compound; symmetry; case; functional; average volume per atom [Å³/atom]
SrSeF6; C2/m; -; DFT (r2SCAN); 18.7
La3Fe2Ru4; P-1, #2; -; DFT (r2SCAN); 18.6
LiPtSn2; P-3m1, #164; no spin; DFT (r2SCAN); 23.2
Nb6MnMg; Pm-3, #200; -; hybrid DFT (HSE06); 16.9
Hf2WCr2Mo; C2/m, #12; -; MACE-MPA-0 (machine-learned potential); 16.6
Fe5Si; P-62m, #189; -0.5% biaxial strain in the (0001) plane; OFR2; 10.2
Mg2HfGeO6; R3; +1.2% uniaxial strain along [0001]; PET-MAD-S 1.6+D3(BJ) (machine-learned potential); 10.5
Ga3Al5O12; P-1; -; r2SCANh; 8.8
RuOI2; Immm; -; r2SCAN+rVV10; 24.4
Ba2C2At; C2/c, #15; -; r2SCAN+rVV10; 30.9
Hf3Sn2; P4/mbm, #127; -; DFT-PBEsol; 21.5
PoF4; I4_1/amd, #141; -; DFT (r2SCAN); 14.2